amorphous Fe-Si-Zr alloy (12 at.% Si and 11 at.% Zr, balance Fe) / DFT-r2SCAN (remark: a learned potential made the glass) / ρ 7.130 g cm⁻³ / energy of formation -0.042 eV per atom
PbNi2V2O8 (I41cd) / r²SCAN+U / mass density 5.83 g cm⁻³ / decomposition energy (negative if stable) -12 meV atom⁻¹
Zn3NiTe5 (Cmcm) / r²SCAN+rVV10 / mass density 5.86 g cm⁻³ / decomposition energy (negative if stable) 234 meV atom⁻¹ / cohesion energy 2.70 eV per atom / total DOS at the Fermi energy 0.31 per eV per atom
Ni2Cr2Ti2O9 (P-3c1) / r²SCAN+U / mass density 5.13 g cm⁻³ / decomposition energy (negative if stable) 34 meV atom⁻¹
amorphous Zr83Lu17 oxide / r²SCAN+rVV10 (remark: a learned potential made the glass) / ρ 6.097 g cm⁻³ / Young's modulus of elasticity 124.858 GPa / average coordination number of the cations 6.407 / bond length (mean) 2.146 Å / energy of formation -3.683 eV per atom
a-Ge-As-S (32 at.% As and 30 at.% S, balance Ge) / r²SCAN+rVV10 (remark: a learned potential made the glass) / ρ 4.233 g cm⁻³ / Young's modulus of elasticity 38.602 GPa / mean coordination 3.097 / bond length (mean) 2.409 Å / energy of formation -0.045 eV per atom
Ti3CdC2 (P3m1) / DFT-r2SCAN / mass density 5.78 g cm⁻³ / decomposition energy (negative if stable) 41 meV atom⁻¹ / cohesion energy 5.80 eV per atom / total DOS at the Fermi energy 0.44 per eV per atom
CuGa0.75Fe0.25S2 (I-42d), random alloy / DFT-r2SCAN / mass density 4.35 g cm⁻³
ScAs3S6 (P21/c) / r²SCAN+rVV10 / mass density 3.29 g cm⁻³ / decomposition energy (negative if stable) 16 meV atom⁻¹ / cohesion energy 3.85 eV per atom
BiMnGaO5 (Pbam) / r²SCAN+U / mass density 7.44 g cm⁻³ / decomposition energy (negative if stable) 74 meV atom⁻¹
RuWO5 (P-1) / r²SCAN+rVV10 / mass density 7.81 g cm⁻³ / decomposition energy (negative if stable) 76 meV atom⁻¹ / cohesion energy 5.98 eV per atom / total DOS at the Fermi energy 0.08 per eV per atom
CrFe4 (Fmmm) / DFT-r2SCAN / mass density 7.92 g cm⁻³